Calculations on NaAgTiF6 [No. 149] with the Bethe-Salpeter equation (on r2SCAN's bands) yield a BSE binding energy of the lowest singlet exciton of 1.590 eV, an energy of the first bright exciton relative to the lowest singlet exciton of 124 meV, a first bright exciton's total oscillator strength of 0.71 per nm³ and an exciton singlet–triplet splitting of 101.1 meV.